DFT-r2SCAN predicts that RhCu2Zn5 [No. 139] has a cell volume per atom of 13 Å³ per atom.

DFT-r2SCAN gives Ca2MgRh5Si2 [No. 127] a cell volume per atom of 16 Å³ per atom.